Calculated properties

compound & space group & theory & result \\
\hline
Fe2O5P & No. 15 & r2SCAN+U & unit cell volume 359.7 Å³; number of atoms in the cell 32 \\
α-silver metavanadate & - & DFT-PBEsol & volume of the conventional unit cell (Z = 8) 572.8 Å³; volume per atom 14.32 Å³ \\
YNiZn2 & Cmcm & DFT (r2SCAN) & volume of the conventional unit cell 278.9 Å³; number of atoms in the cell 16; volume per atom 17.43 Å³ \\
GeSnTe3 & No. 46 & DFT (LDA) & volume of the unit cell 613.9 Å³; number of formula units Z 4; volume per atom 30.69 Å³ \\
CsLuO2 & No. 166 & DFT (r2SCAN) & unit-cell volume (hexagonal axes) 212.2 Å³; number of atoms in the cell 12 \\
BiC13Ti14 & No. 160 & DFT-PBEsol & cell volume (hexagonal axes, Z = 3) 892.9 Å³ \\
GeCSn6 & Cmm2 & PET-MAD-S 1.6 (machine-learned potential) & unit-cell volume (16 atoms) 477.4 Å³; volume per atom 29.84 Å³ \\
ordered Hf0.5Ti0.5O2 & No. 88 & SevenNet-l3i5 (machine-learned potential) & volume of the unit cell (24 atoms) 258.9 Å³ \\
Ge4SbSe5 & No. 71 & r2SCAN+rVV10 & unit cell volume 454.2 Å³; number of atoms in the cell 20 \\
CoPtSi4 & No. 141 & MACE-MPA-0 (machine-learned potential) & conventional cell volume 349.7 Å³; number of formula units Z 4 \\
Mo4W3 & No. 42 & EAM (force field) & cell volume 441.8 Å³; number of formula units Z 4; volume per atom 15.78 Å³ \\
HgZnS2 & P63mc & Stillinger-Weber (force field) & volume of the conventional unit cell 178.5 Å³; number of formula units Z 2 \\
InNiTm & No. 189 & DFT (r2SCAN) & volume of the unit cell (Z = 3) 173.2 Å³; volume per atom 19.24 Å³ \\
AlGa3Ti4 & No. 25 & PET-OMat-S (machine-learned potential) & cell volume V 130.2 Å³; number of formula units Z 1 \\
GeSi4Sn3 & No. 215 & PET-OMAD-S (machine-learned potential) & cell volume 203.2 Å³; number of formula units Z 1 \\
BaO2Pb & No. 26 & rev-vdW-DF2 & unit-cell volume 159.1 Å³; number of formula units Z 2; volume per atom 19.89 Å³ \\